## PtPb2O6 [#31]
r²SCAN results
formation enthalpy: -0.77 eV/atom

## Ga2SrAs2 [#194]
r²SCAN results
average volume per atom: 24.4 Å³/atom

## NaZnMoO5H [#19]
r2SCAN+rVV10 results
formation enthalpy: -1.92 eV/atom

## Mn2TlSbTe [I4mm]
r²SCAN results
ρ_calc: 6.45 g/cm³
decomposition energy (negative if stable): -17 meV per atom
crystal binding energy relative to isolated atoms: 3.02 eV/atom